Calculated properties

Compound & Symmetry & Theory & Remark & Result \\
\hline
SrRu2Te5 & P-1 & DFT (r2SCAN) & - & magnetic moment 0.00 μB/formula unit \\
orthorhombic VIBr₂ & No. 63 & r2SCAN+rVV10 & the magnetic order is undecided & magnetic moment per formula unit 2.0 μB \\
tetragonal La₂Pt₃MnSi₄ & No. 115 & DFT (r2SCAN) & other calculations of this phase find no net moment & total spin moment 3.59 μB/formula unit \\
cubic tin(IV) oxide & No. 205 & DFT (PBE) & - & magnetic moment per formula unit 0.00 μB \\
orthorhombic WMoO₆ & No. 31 & DFT (PBE) & - & net moment per formula unit 0.00 μB \\
orthorhombic V₂Cr₃Si & No. 65 & DFT (r2SCAN) & - & total magnetic moment 3.63 μB per formula unit \\
monoclinic CuHgAuSnTe₃S & No. 8 & r2SCAN+rVV10 & - & net moment per formula unit 0.00 μB \\
orthorhombic Hf₃Co₆Al₂In & No. 71 & DFT (r2SCAN) & another spin order may be lower & magnetic moment per formula unit 3.02 μB \\
orthorhombic Lu₂MgSe₄ & No. 65 & DFT (r2SCAN) & - & net moment 0.00 μB per formula unit \\
Ru2Co3Ni2 & R3m & BEEF-vdW & another spin order may be lower & total magnetic moment 5.77 μB/formula unit \\
rhombohedral Ga₂SiS₅ & No. 166 & r2SCAN+rVV10 & - & magnetic moment 0.00 μB per formula unit \\
monoclinic Rb₃Ca₂VMo₂O₁₂ & No. 5 & DFT (r2SCAN) & - & magnetic moment 0.00 μB per formula unit \\
YCuO3 & R-3c & r2SCAN+U & - & total spin moment 0.00 μB/formula unit \\
tetragonal Na₂Mn₂CS & No. 99 & DFT (PBEsol) & another spin order may be lower & net moment 2.01 μB/formula unit \\
triclinic Zn₂InO₄ & No. 2 & r2SCAN+rVV10 & - & net moment 0.00 μB per formula unit \\
monoclinic Ti₂ZrMoSe₈ & No. 10 & mBEEF & another spin order may be lower & magnetic moment per formula unit 2.03 μB \\
monoclinic Ga₈C & No. 4 & DFT (r2SCAN) & - & net moment per formula unit 0.00 μB \\
cubic SrRuO3 & Pm-3m & DFT (PBEsol) & - & magnetic moment 1.46 μB per formula unit \\
cubic V₃GaC & No. 221 & MS-B86bl & another spin order may be lower & magnetic moment per formula unit 2.26 μB \\
hexagonal Nb₃Te₄ & No. 176 & r2SCAN+rVV10 & - & magnetic moment 0.00 μB per formula unit \\
monoclinic Sc₇Ti₄N₁₂ & No. 12 & DFT (r2SCAN) & - & total spin moment 0.00 μB per formula unit \\
tetragonal VFe₃ & No. 139 & DFT (PBEsol) & doubtful; another spin order may be lower & net moment 5.20 μB/formula unit \\
SbSeI & C2/m & r2SCAN+rVV10 & - & magnetic moment 0.00 μB per formula unit \\
triclinic Y₃BiO₇ & No. 2 & DFT (r2SCAN) & - & net magnetic moment per formula unit 0.00 μB \\